First-principles data

When CGeSi3 [Imm2] is calculated with r²SCAN, the unit cell volume is 318.3 Å³ and the number of formula units Z is 4.

When Pt4LaCa [Immm] is calculated with HSE, the unit cell volume (Z = 2) is 267.9 Å³ and the volume per atom is 22.32 Å³.

We ran GGA-PBE on PtSi3P2 [P1] and found that its unit cell volume (12 atoms) is 208.6 Å³.

We ran r²SCAN on PbCa3Se4 [Imma] and found that its conventional cell volume (Z = 4) is 871.4 Å³ and its volume per atom is 27.23 Å³.

When Pt3CaSi2 [P6/mmm] is calculated with BLYP, the unit cell volume is 111.1 Å³ and the number of formula units Z is 1.

When ZnMg4S5 [R3m] is calculated with PET-OMAD-S (machine-learned potential), the unit cell volume (hexagonal axes) is 655.2 Å³ and the number of atoms in the cell is 30.

When AlCu2V [Fm-3m] is calculated with GGA-PBEsol, the unit cell volume (Z = 4) is 202.8 Å³.

When HoOs3IrP12 [R-3] is calculated with r²SCAN, the conventional cell volume (hexagonal axes) is 791.5 Å³ and the number of atoms in the cell is 51.

When BiAgRb2Br6 [P4/mmm] is calculated with GGA-PBEsol, the cell volume is 356.2 Å³ and the number of formula units Z is 1.

When Tl2PbCaSe2I2 [R3m] is calculated with r2SCAN+rVV10, the unit cell volume (hexagonal axes, 24 atoms) is 823.1 Å³.

We ran rVV10 on Fe3SnTe2 [P63/mmc] and found that its unit cell volume (Z = 2) is 258.8 Å³.

When NaCl-type holmium nitride is calculated with HSEsol, the unit cell volume (8 atoms) is 111.5 Å³.

When TiBe2O4 [Fdd2] is calculated with r²SCAN, the unit cell volume is 469.3 Å³ and the number of atoms in the cell is 56.

When IrTaSi [Pnma] is calculated with PET-MAD-S 1.6 (machine-learned potential), the cell volume (12 atoms) is 175.1 Å³.

When Ti2NSb [P63/mmc] is calculated with OFR2, the volume of the conventional unit cell is 114.7 Å³ and the number of atoms in the cell is 8.

We ran GGA-PBE on Cu3PtAl12 [Im-3m] and found that its conventional cell volume (Z = 2) is 485.0 Å³.

We ran r²SCAN on LaCaBa2 [P4mm] and found that its conventional cell volume is 211.8 Å³ and its number of atoms in the cell is 4.

We ran r2SCAN+rVV10 on PdLi2 [P6/mmm] and found that its conventional cell volume is 40.95 Å³ and its number of formula units Z is 1.

We ran r²SCAN on Cu2ZnPd [Fm-3m] and found that its volume of the unit cell (16 atoms) is 206.5 Å³.

When HfCu4Cd [F-43m] is calculated with MACE-MPA-0 (machine-learned potential), the volume of the conventional unit cell is 347.6 Å³ and the number of atoms in the cell is 24.

We ran r²SCAN on Al9MnCa [P63/mmc] and found that its unit cell volume (Z = 2) is 391.8 Å³.

We ran r2SCAN+U on Ta4FeCoO12 [Cmmm] and found that its conventional cell volume is 416.2 Å³, its number of formula units Z is 2 and its volume per atom is 11.56 Å³.

When In3Ga3AlAs7 [R3m] is calculated with GGA-PBEsol, the unit cell volume (hexagonal axes) is 1051 Å³ and the number of atoms in the cell is 42.

When Cd3Na2Se4 [P-43m] is calculated with GGA-PBEsol, the cell volume is 249.9 Å³, the number of formula units Z is 1 and the volume per atom is 27.76 Å³.

We ran r2SCAN+rVV10 on ZnK2Se2 [Ibam] and found that its cell volume V (20 atoms) is 574.0 Å³ and its volume per atom is 28.70 Å³.

We ran optPBE-vdW on AgAuSb4 [P2/m] and found that its cell volume V is 158.1 Å³, its number of atoms in the cell is 6 and its volume per atom is 26.36 Å³.

When SnZnAu2Sr [C2] is calculated with PET-OMat-S (machine-learned potential), the cell volume V (30 atoms) is 722.1 Å³.

When VLiNa4I8 [Cmmm] is calculated with r2SCAN+U+rVV10, the conventional cell volume is 973.3 Å³, the number of atoms in the cell is 28 and the volume per atom is 34.76 Å³.

We ran r2SCAN+D4 on Zn2CdCu3Te6 [P3m1] and found that its volume of the unit cell (Z = 1) is 327.4 Å³ and its volume per atom is 27.29 Å³.

We ran r2SCAN+rVV10 on TaSnGaS5 [P4/nmm] and found that its unit cell volume (Z = 2) is 400.0 Å³.

We ran r2SCAN+rVV10 on Zn3CdSe4 [P-43m] and found that its volume of the conventional unit cell (8 atoms) is 190.8 Å³.

We ran r2SCAN+D3(BJ) on GaBr2Cl [P1] and found that its conventional cell volume is 210.2 Å³, its number of formula units Z is 2 and its volume per atom is 26.28 Å³.